Q: What does r2SCAN give for Co1 Hf2 Ni1 (space group P4/mmm, #123)?
A: The volume of the unit cell is 63.44 Å³, the number of formula units Z is 1 and the volume per atom is 15.86 Å³.

Task: estimate the PBEsol result for Ca2CuN2 (space group C2/m).
Answer: cell volume 304.6 Å³, number of atoms in the cell 20 and volume per atom 15.23 Å³

Q: What does r2SCAN give for Ca1 Ga2 Mg1 (space group Fm-3m, #225)?
A: The unit cell volume (Z = 4) is 338.1 Å³.

Q: What does PET-OMat-S (machine-learned potential) give for Sr2ZnGa (space group R3m)?
A: The volume of the unit cell (hexagonal axes, 12 atoms) is 417.3 Å³.

Task: estimate the HSE06 result for Pt6SiGe (space group I-42m).
Answer: cell volume 237.9 Å³, number of atoms in the cell 16 and volume per atom 14.87 Å³

Task: estimate the r²SCAN+rVV10+SOC result for SrAl6Zn4 (space group P-6m2).
Answer: unit cell volume (11 atoms) 194.3 Å³ and volume per atom 17.67 Å³

Task: estimate the r²SCAN+U result for nickel manganite (space group P4122, #91).
Answer: unit cell volume 296.5 Å³ and number of formula units Z 4

Task: estimate the r2SCAN result for Bi1 La2 Sb1 Sc1 Zr1 (space group Imm2, #44).
Answer: unit cell volume 351.6 Å³, number of atoms in the cell 12 and volume per atom 29.30 Å³

Task: estimate the r2SCAN result for UFe8Al4 (space group I4/mmm).
Answer: unit cell volume 360.9 Å³ and number of formula units Z 2

Task: estimate the MACE-MPA-0 (machine-learned potential) result for La2 Mg2 P1 Sb2 (space group I4/mmm, #139).
Answer: volume of the conventional unit cell 391.2 Å³, number of formula units Z 2 and volume per atom 27.95 Å³

Task: estimate the HSE06 result for ordered ZnS0.2Te0.8 (space group Imm2, #44).
Answer: volume of the unit cell (20 atoms) 540.1 Å³ and volume per atom 27.00 Å³

Q: What does PBEsol give for Ca2 In1 Mo1 N1 (space group P4/mmm, #123)?
A: The cell volume V (Z = 1) is 97.36 Å³ and the volume per atom is 19.47 Å³.

Q: What does PBE+D3 give for antifluorite dipotassium selenide?
A: The cell volume (12 atoms) is 440.3 Å³.

Q: What does r2SCAN give for F40 In8 Mg7 Mo1 (space group P-1, #2)?
A: The volume of the conventional unit cell (Z = 1) is 751.0 Å³.

Task: estimate the r2SCAN result for K4Rh3IrSe8 (space group R-3m).
Answer: conventional cell volume (hexagonal axes) 1098 Å³ and number of atoms in the cell 48

Task: estimate the PBE result for LaBS3 (space group Pna21).
Answer: unit-cell volume (20 atoms) 428.8 Å³

Task: estimate the HSE06 result for Al1 Mg1 Y2 (space group Fm-3m, #225).
Answer: cell volume 398.2 Å³ and number of formula units Z 4

Q: What does PBEsol give for Ca3Pd2Sn3 (space group C2/m)?
A: The volume of the unit cell is 387.8 Å³ and the number of formula units Z is 2.

Task: estimate the r²SCAN+D3(BJ) result for Br5 I1 K2 Th1 (space group Cm, #8).
Answer: conventional cell volume 744.9 Å³ and number of formula units Z 2

Task: estimate the r2SCAN result for C3 Hf1 N1 Zr3 (space group R3m, #160).
Answer: unit cell volume (hexagonal axes) 304.8 Å³, number of formula units Z 3 and volume per atom 12.70 Å³

Q: What does rVV10 give for arsenic(II) sulfide (space group P-3m1, #164)?
A: The conventional cell volume is 260.3 Å³ and the number of formula units Z is 6.

Q: What does r²SCAN+rVV10 give for NaTiF5 (space group P-1)?
A: The volume of the conventional unit cell is 193.5 Å³ and the number of atoms in the cell is 14.

Task: estimate the r2SCAN result for diamond cubic elemental silicon.
Answer: unit cell volume 161.4 Å³ and number of atoms in the cell 8

Q: What does r2SCAN give for Ba1 Mg2 Sn2 (space group P4/nmm, #129)?
A: The unit cell volume is 292.5 Å³, the number of atoms in the cell is 10 and the volume per atom is 29.25 Å³.